DFT results

With r2SCAN+rVV10, we obtain for monoclinic C₁₀H₁₁N₃O₃ [Cc, No. 9] a formation energy per atom of -0.18 eV atom⁻¹.
Calculations on Ca2CrNbO6 [I4/m] with r2SCAN + spin-orbit coupling yield a magnetocrystalline anisotropy constant of -0.032 MJ/m³ and an anisotropy energy E_ani of -0.023 meV per magnetic atom.
With DFT-r2SCAN, we obtain for tetragonal GaFe₄ [I4/m, No. 87] a calculated band-gap energy of 0.00 eV.
With DFT-PBEsol, we obtain for orthorhombic B₄P₂AsSb [Amm2, No. 38] (P = 5 GPa) a lowest optical phonon frequency at Γ (imaginary shown as negative) of 109.3 1/cm, a Tr(κL)/3 at 300 K of 227.1 W/mK and an orientation-averaged phonon thermal conductivity at 300 K for isotopically pure material of 269.2 W/mK.
Calculations on tetragonal Ag₂Mg₂Sr [I4/mmm, No. 139] with DFT-r2SCAN yield a Mg–Ag nearest-neighbor distance of 2.72 Å and a Sr–Ag nearest-neighbor distance of 3.56 Å.
Calculations on NiPdPt2O6 [Cmmm] with r2SCAN+U yield an absolute local spin moment on Ni including SOC of 1.73 μ_B.
With PET-OMAD-S (machine-learned potential), we obtain for NiCuSb2 [P-3m1] (remark: without LO-TO splitting) a highest Γ-point phonon frequency of 232 1/cm.
With r2SCAN with HSE06 band edges, we obtain for interstitial Cu in LiCuCO3 [P21/c] (remark: further charges may be stable) a zero-phonon line for electron capture in charge state 0 of 2.14 eV, a reorganization energy for electron capture by the q = 0 defect of 0.71 eV, an average phonon energy for electron capture in charge state 0 of 80 meV, a classical energy barrier to non-radiative electron capture by the defect in charge state 0 of 0.71 eV, a peak photon energy emitted if electron capture by the 0 charge state is radiative of 1.43 eV and a photoluminescence linewidth at 300 K for recombination of a conduction-band electron with the defect in charge state 0 of 0.59 eV.